Computed values

compound; symmetry; functional; result
SrCaHf2O6; I-42m, tetragonal; GGA-PBEsol; "volume of the conventional unit cell 261.1 Å³; number of formula units Z 2"
BaV2O6; C2/m, monoclinic; GGA-PBEsol; "volume of the unit cell 320.4 Å³; number of atoms in the cell 18"
CdSb4Te7; P-3m1, trigonal; optB86b-vdW; "unit cell volume 381.5 Å³; number of atoms in the cell 12"
Sc2AlN3; Immm, orthorhombic; GGA-PBEsol; "volume of the conventional unit cell 123.9 Å³; number of atoms in the cell 12; volume per atom 10.32 Å³"
Sr2HfO3; Immm, orthorhombic; r²SCAN; cell volume V (12 atoms) 199.7 Å³
ordered In0.5Al0.5N; R3m, rhombohedral; GGA-PBEsol; volume of the conventional unit cell (hexagonal axes, 12 atoms) 154.7 Å³
Hg3Ga3Te2SeI3; P31m; HSE06+D3; "unit cell volume (12 atoms) 392.8 Å³; volume per atom 32.74 Å³"
TaNbO5; P2/m, monoclinic; PET-OMAD-S+D3(BJ) (machine-learned potential); "unit cell volume 169.4 Å³; number of formula units Z 2"
CoTeBr; C2/m, monoclinic; r2SCAN+rVV10; unit cell volume (Z = 4) 278.2 Å³
Ge4Te3SSe4; P1; PET-MAD-S 1.6+D3(BJ) (machine-learned potential); "unit cell volume 357.8 Å³; number of atoms in the cell 12"
Cd2ZnSe2Te; P3m1, trigonal; MACE-MPA-0 (machine-learned potential); cell volume V (Z = 1) 179.9 Å³
BaMnO2; Cmcm, orthorhombic; r²SCAN; "conventional cell volume 270.1 Å³; number of atoms in the cell 16; volume per atom 16.88 Å³"
NaLi2As; R3m; GGA-PBEsol; "volume of the unit cell (hexagonal axes) 247.6 Å³; number of formula units Z 3"
Ne63Ag; Fm-3m; rev-vdW-DF2; "volume of the unit cell 5934 Å³; number of atoms in the cell 256"
NiTa2O6; P4_2/mnm, tetragonal; GGA-PBEsol; cell volume (Z = 2) 201.5 Å³
LaCu2Si2; I4/mmm; r²SCAN; unit cell volume (10 atoms) 170.4 Å³
Fe3Cr2O7F7; P-1, triclinic; GGA-PBE; volume of the conventional unit cell (Z = 1) 283.9 Å³
GaZr7N8; Fm-3m, cubic; r²SCAN; "unit cell volume 755.8 Å³; number of formula units Z 4"
Ca2BiInS5; Cmc21; r2SCAN+rVV10; "volume of the unit cell 835.3 Å³; number of formula units Z 4; volume per atom 23.20 Å³"
cubic CaZrF6; Fm-3m; r²SCAN; "unit cell volume 621.4 Å³; number of atoms in the cell 32"
TiSiO4; F-43m, cubic; GGA-PBE; "cell volume 502.6 Å³; number of atoms in the cell 24"
SrSiO3; Pm-3m; r²SCAN; "unit cell volume 48.95 Å³; number of atoms in the cell 5; volume per atom 9.790 Å³"
LaGaO3; Imma, orthorhombic; SevenNet-l3i5 (machine-learned potential); "volume of the unit cell 243.4 Å³; number of atoms in the cell 20"
Al2MoTe4; R-3, rhombohedral; r2SCAN+rVV10; "volume of the unit cell (hexagonal axes) 3941 Å³; number of formula units Z 18"